First-principles data

Cu3Pt9B5 (P-62m)
functional: r²SCAN
density: 15.89 g/cm³
energy above competing phases: 10 meV/atom
cohesive energy: 5.76 eV/atom
states at Fermi level: 0.20 per eV per atom

iridium monosilicide (010)/zinc tin phosphide (101)
functional: r²SCAN+rVV10 with HSE06 band edges
remark: this method failed a lab check: a barrier's change between two metals on one substrate
electron barrier: 0.85 eV
hole barrier: 0.87 eV

YSc2Te3 (P-3m1)
functional: LAK
remark: doubtful: it includes the strain energy of another functional's geometry
energy of formation: -1.1 eV per atom

(001) Bi2S3O12 surface (C2/c), Bi-terminated, with O beneath
functional: r²SCAN
outer atoms move out from slab middle (Bi): -0.35 Å

Mg2BaAs2 (I4/mmm), point defect Va_As^{0}, 45-atom supercell
functional: HSE06
calculated gap between filled and empty levels: 0.000 eV

Be2CuCl6 (C2/c)
functional: r²SCAN+rVV10
electron mass (along b): 8.3 m_e
electron mass (at 6° from a): 10 m_e

Ir5Ba2B4 (Fmmm), 193Ir Mössbauer effect
functional: r²SCAN
mean isomer shift against Ir metal: 0.23 mm/s

ZnBiBaF7 (P21/c)
functional: r²SCAN
field gradient Vzz (Ba): -8.08 ×10²¹ V/m²
field gradient's asymmetry (Ba): 0.58
quadrupole coupling size (Ba): 46.1 MHz
highest NQR line (Ba): 24.3 MHz
field gradient Vzz (Bi): 9.61 ×10²¹ V/m²
field gradient's asymmetry (Bi): 0.59

NbHSeS (R3m)
functional: r²SCAN+rVV10
calculated least direct gap: 2.26 eV

CuGa2Te4 (I-42m), started as Fmm2
functional: r²SCAN+SOC
density of states within about 0.2 eV of the Fermi level: 0.463 states/eV per atom

LiBa4Mo2N7 (P2/c)
functional: r²SCAN
field gradient Vzz (Li): 0.27 ×10²¹ V/m²
field gradient's asymmetry (Li): 0.34
quadrupole coupling size (Li): 0.265 MHz
highest NQR line (Li): 0.135 MHz

CsCl-type CsBr (Pm-3m)
functional: PBE0
bulk modulus: 13 GPa
observed: bulk modulus = 16 GPa (cubic, 293 K, polycrystalline average calculated from single-crystal elastic data)